First-principles data

Compound, Space group, Case, Functional, PBEsol energy relative to the mixture of competing phases [meV/atom]
Ag15Al7Ga8LaLiSe32, P2, compare: mixture, PBEsol against the same mixture relaxed again, 26